formula & space group & theory & mean interband ε2 from 800 to 2500 nm \\
\hline
KRu$_{2}$P$_{2}$ & I4/mmm & r2SCAN meta-GGA & 7.2 \\
AgCa$_2$SrN & P4/mmm & r2SCAN+rVV10 & 6.3 \\
Pd8In2Sn & C2/m & r2SCAN meta-GGA & 22 \\
AuRhSnSe3 & Cmcm & r2SCAN meta-GGA & 18 \\
Zr$_{5}$In$_{4}$Ga & P4/mmm & r2SCAN meta-GGA & 22 \\
TiAu$_{4}$ & Immm & r2SCAN meta-GGA & 27 \\
YScIr & Pnma & r2SCAN meta-GGA & 30 \\
CoNi$_{2}$Cu$_{2}$ & P$\bar{3}$m1 & r2SCAN meta-GGA & 33 \\